DFT results

According to r2SCAN, tetragonal Pd<sub>2</sub>Ta<sub>3</sub> in I4/mmm has a unit cell volume of 167.0 Å³ and a number of atoms in the cell of 10.
At the r2SCAN level, Y3Tc3Ga8 in Immm shows a unit cell volume of 498.1 Å³, a number of atoms in the cell of 28 and a volume per atom of 17.79 Å³.
At the PBEsol level, rhombohedral CdK<sub>2</sub>Cs<sub>2</sub>AsP in R3m shows a unit cell volume (hexagonal axes) of 856.0 Å³ and a number of formula units Z of 3.
According to PET-OMAD-S (machine-learned potential), orthorhombic Zn<sub>2</sub>Ca<sub>2</sub>SrBaTe<sub>6</sub> in Amm2 has a unit cell volume of 749.0 Å³ and a number of formula units Z of 2.
According to PBE+U, quadruple perovskite Cu<sub>3</sub>Mn<sub>4</sub>GdO<sub>12</sub> has a unit cell volume (40 atoms) of 410.0 Å³ and a volume per atom of 10.25 Å³.
According to r2SCAN, monoclinic lithium orthotantalate in C2/m has a unit cell volume (Z = 2) of 149.1 Å³.
According to PBEsol, rhombohedral zinc metasilicate in R3c has a unit cell volume (hexagonal axes) of 253.2 Å³, a number of atoms in the cell of 30 and a volume per atom of 8.442 Å³.
According to r²SCAN+rVV10, tetragonal Al<sub>3</sub>NiReLi in P4mm has a unit cell volume of 80.64 Å³ and a number of formula units Z of 1.
According to SevenNet-l3i5 (machine-learned potential), monoclinic niobium(V) oxide in Cm has a unit cell volume (Z = 6) of 567.2 Å³ and a volume per atom of 13.50 Å³.
According to PET-OMat-S (machine-learned potential), LaRuVSi2 in I-4m2 has a unit cell volume (10 atoms) of 180.4 Å³.
According to PBEsol, monoclinic Au<sub>3</sub>InSbBi in P2<sub>1</sub>/m has a unit cell volume (Z = 2) of 267.7 Å³ and a volume per atom of 22.31 Å³.
According to PBE+D2, rhombohedral MoSTe in R3m has a unit cell volume (hexagonal axes) of 190.4 Å³ and a number of atoms in the cell of 9.
According to r2SCAN, tetragonal WNb<sub>2</sub>Zr in P4/mmm has a unit cell volume (4 atoms) of 74.28 Å³.
At the GFN1-xTB (tight binding) level, trigonal Al<sub>3</sub>P<sub>2</sub>As in P3m1 shows a unit cell volume (6 atoms) of 128.7 Å³ and a volume per atom of 21.45 Å³.
At the r²SCAN+rVV10 level, monoclinic Tl<sub>6</sub>Se<sub>2</sub>S in C2/m shows a unit cell volume (Z = 2) of 543.2 Å³ and a volume per atom of 30.18 Å³.
At the r2SCAN level, hexagonal PdYMg in P-62m shows a unit cell volume (Z = 3) of 194.8 Å³ and a volume per atom of 21.65 Å³.
According to r²SCAN+rVV10, monoclinic SnZrSr<sub>2</sub>O<sub>6</sub> in Pm has a unit cell volume of 181.9 Å³ and a number of atoms in the cell of 10.
At the r2SCAN level, orthorhombic In<sub>2</sub>NdLaO<sub>2</sub> in Imma shows a unit cell volume (24 atoms) of 558.3 Å³.
At the r2SCAN level, alpha-beryllium chloride shows a unit cell volume of 284.5 Å³ and a number of atoms in the cell of 12.
According to r2SCAN, tetragonal NiSrS<sub>2</sub> in P4/nmm has a unit cell volume (Z = 2) of 162.3 Å³ and a volume per atom of 20.29 Å³.
According to r2SCAN, KCo2As2 in I4/mmm has a unit cell volume of 191.0 Å³, a number of formula units Z of 2 and a volume per atom of 19.10 Å³.
According to PBEsol, monoclinic InAuGeSe<sub>2</sub>S<sub>2</sub> in C2 has a unit cell volume of 331.5 Å³ and a number of atoms in the cell of 14.
According to PBEsol, Mg5ZnS5Se in R3 has a unit cell volume (hexagonal axes, Z = 3) of 808.9 Å³.
According to PBEsol, monoclinic AlIn<sub>2</sub>BSb<sub>4</sub> in Cm has a unit cell volume of 454.9 Å³ and a number of formula units Z of 2.